Computed values

Crystal; Space group; System; Method; Lowest optical-branch frequency at the BZ center (negative for an imaginary mode) [cm^-1]; Average high-frequency dielectric constant; n_avg (long-wavelength limit, mean over directions); experiment
ZnWO4; P2/c; +2.4% uniaxial strain along [001]; r2SCAN; 84.14; 4.930; 2.220; unstrained ZnWO4 (P2/c): refractive index 2.2